r2SCAN run on CuAlTeS (Cc) finished: single-crystal elastic constant C11 = 115 GPa, single-crystal elastic constant C12 = 32.8 GPa, single-crystal elastic constant C13 = 57.7 GPa, single-crystal elastic constant C22 = 114 GPa, single-crystal elastic constant C23 = 57.1 GPa, single-crystal elastic constant C33 = 98.9 GPa
r2SCAN+rVV10 run on C2H12F6N2O6P2U2 (P-1, No. 2) finished: single-crystal elastic constant C44 = 23.7 GPa, single-crystal elastic constant C55 = 11.3 GPa, single-crystal elastic constant C66 = 25.5 GPa, single-crystal elastic constant C14 = -6.9 GPa, single-crystal elastic constant C15 = 7.0 GPa, single-crystal elastic constant C16 = -6.5 GPa
r2SCAN+rVV10 run on Tl2PdBrCl3 (Amm2, No. 38) finished: single-crystal elastic constant C11 = 28.9 GPa, single-crystal elastic constant C12 = 15.8 GPa, single-crystal elastic constant C13 = 15.2 GPa, single-crystal elastic constant C22 = 31.2 GPa, single-crystal elastic constant C23 = 12.7 GPa, single-crystal elastic constant C33 = 26.3 GPa
r2SCAN run on HfWCr (Imma, No. 74) finished: single-crystal elastic constant C44 = 95.3 GPa, single-crystal elastic constant C55 = 86.2 GPa, single-crystal elastic constant C66 = 78.8 GPa
r2SCAN run on ordered Zr0.5Ti1.5Se3 (R-3, No. 148) finished: single-crystal elastic constant C15 = 2.7 GPa
r2SCAN run on Ba2MnZn2As2O2 (I4/mmm) finished: single-crystal elastic constant C11 = 138 GPa, single-crystal elastic constant C12 = 66.5 GPa, single-crystal elastic constant C13 = 39.0 GPa, single-crystal elastic constant C33 = 80.5 GPa, single-crystal elastic constant C44 = 47.5 GPa, single-crystal elastic constant C66 = 58.2 GPa
r2SCAN run on PtAu5 (Cmmm, No. 65) finished: single-crystal elastic constant C11 = 192 GPa, single-crystal elastic constant C12 = 157 GPa, single-crystal elastic constant C13 = 153 GPa, single-crystal elastic constant C22 = 190 GPa, single-crystal elastic constant C23 = 167 GPa, single-crystal elastic constant C33 = 194 GPa
r2SCAN run on Zr3InS (Cmcm, No. 63) finished: single-crystal elastic constant C11 = 161 GPa, single-crystal elastic constant C12 = 114 GPa, single-crystal elastic constant C13 = 80.4 GPa, single-crystal elastic constant C22 = 154 GPa, single-crystal elastic constant C23 = 70.6 GPa, single-crystal elastic constant C33 = 232 GPa
r2SCAN run on Hf2RhCu3 (P4mm, No. 99) finished: single-crystal elastic constant C11 = 186 GPa, single-crystal elastic constant C12 = 161 GPa, single-crystal elastic constant C13 = 117 GPa, single-crystal elastic constant C33 = 288 GPa, single-crystal elastic constant C44 = 63.5 GPa, single-crystal elastic constant C66 = 116 GPa
r2SCAN run on Sr4Ti3IrO12 (P4/m, No. 83) finished: single-crystal elastic constant C11 = 326 GPa, single-crystal elastic constant C12 = 106 GPa, single-crystal elastic constant C13 = 122 GPa, single-crystal elastic constant C33 = 345 GPa, single-crystal elastic constant C44 = 73.4 GPa, single-crystal elastic constant C66 = 131 GPa
r2SCAN run on Hf2Hg (I4/mmm, No. 139) finished: single-crystal elastic constant C11 = 193 GPa, single-crystal elastic constant C12 = 70.8 GPa, single-crystal elastic constant C13 = 108 GPa, single-crystal elastic constant C33 = 145 GPa, single-crystal elastic constant C44 = 103 GPa, single-crystal elastic constant C66 = 41.6 GPa
r2SCAN run on CuSeF6 (P-1, No. 2) finished: single-crystal elastic constant C45 = -3.8 GPa, single-crystal elastic constant C46 = 1.9 GPa, single-crystal elastic constant C56 = 14.4 GPa
r2SCAN+rVV10 and r2SCAN run on Ba3Ca3As4P2 (P-62m, No. 189) finished: single-crystal elastic constant C11 = 70.7 GPa, single-crystal elastic constant C12 = 30.7 GPa, single-crystal elastic constant C13 = 30.1 GPa, single-crystal elastic constant C33 = 79.6 GPa, single-crystal elastic constant C44 = 20.7 GPa
r2SCAN run on Mg2Zr3Au3 (P6_3/mcm, No. 193) finished: single-crystal elastic constant C11 = 193 GPa, single-crystal elastic constant C12 = 90.3 GPa, single-crystal elastic constant C13 = 63.2 GPa, single-crystal elastic constant C33 = 176 GPa, single-crystal elastic constant C44 = 41.7 GPa
r2SCAN+rVV10 run on NbWS4 (Pm) finished: single-crystal elastic constant C11 = 223 GPa, single-crystal elastic constant C12 = 58.3 GPa, single-crystal elastic constant C13 = 8.8 GPa, single-crystal elastic constant C22 = 224 GPa, single-crystal elastic constant C23 = 8.5 GPa, single-crystal elastic constant C33 = 53.4 GPa
r2SCAN run on Nd5As4O12Cl3 (P2/c, No. 13) finished: single-crystal elastic constant C11 = 114 GPa, single-crystal elastic constant C12 = 58.9 GPa, single-crystal elastic constant C13 = 47.5 GPa, single-crystal elastic constant C22 = 159 GPa, single-crystal elastic constant C23 = 46.4 GPa, single-crystal elastic constant C33 = 129 GPa
r2SCAN+U run on SrV(PO4)2 (C2/m, No. 12) finished: single-crystal elastic constant C11 = 118 GPa, single-crystal elastic constant C12 = 58.0 GPa, single-crystal elastic constant C13 = 26.9 GPa, single-crystal elastic constant C22 = 228 GPa, single-crystal elastic constant C23 = 62.0 GPa, single-crystal elastic constant C33 = 123 GPa
r2SCAN run on Ca4In3 (R-3, No. 148) finished: single-crystal elastic constant C11 = 69.1 GPa, single-crystal elastic constant C12 = 21.2 GPa, single-crystal elastic constant C13 = 14.1 GPa, single-crystal elastic constant C33 = 74.8 GPa, single-crystal elastic constant C44 = 20.0 GPa, single-crystal elastic constant C14 = -3.6 GPa
r2SCAN run on Sc2Co2Ge (Immm, No. 71) finished: single-crystal elastic constant C11 = 217 GPa, single-crystal elastic constant C12 = 93.5 GPa, single-crystal elastic constant C13 = 79.8 GPa, single-crystal elastic constant C22 = 251 GPa, single-crystal elastic constant C23 = 60.2 GPa, single-crystal elastic constant C33 = 156 GPa
r2SCAN+U run on Ti2(SO4)3 (P-1, No. 2) finished: single-crystal elastic constant C24 = 5.2 GPa, single-crystal elastic constant C25 = -6.6 GPa, single-crystal elastic constant C26 = 0.1 GPa, single-crystal elastic constant C34 = -5.0 GPa, single-crystal elastic constant C35 = 4.0 GPa, single-crystal elastic constant C36 = -2.2 GPa
r2SCAN+rVV10 and r2SCAN run on Ba5Ga4Se10 (Fmm2, No. 42) finished: single-crystal elastic constant C11 = 70.0 GPa, single-crystal elastic constant C12 = 28.9 GPa, single-crystal elastic constant C13 = 20.2 GPa, single-crystal elastic constant C22 = 76.5 GPa, single-crystal elastic constant C23 = 25.8 GPa, single-crystal elastic constant C33 = 51.9 GPa
r2SCAN run on LaCu2Al5 (Immm) finished: single-crystal elastic constant C44 = 58.7 GPa, single-crystal elastic constant C55 = 65.0 GPa, single-crystal elastic constant C66 = 81.1 GPa
r2SCAN+U run on SrNiSi2O6 (C2/c, No. 15) finished: single-crystal elastic constant C46 = -9.0 GPa
r2SCAN run on BaRhAl (Pnma, No. 62) finished: single-crystal elastic constant C44 = 21.0 GPa, single-crystal elastic constant C55 = 7.9 GPa, single-crystal elastic constant C66 = 17.8 GPa